Calculated properties

HfNF [P2₁/c], at a temperature of 600 K | r2SCAN | force from third-order IFCs as % of that from second-order IFCs at classical thermal displacements 17 | 4ph percentage of the scattering rate of heat-carrying modes 14 | Wigner coherence term as a percentage of total κL 18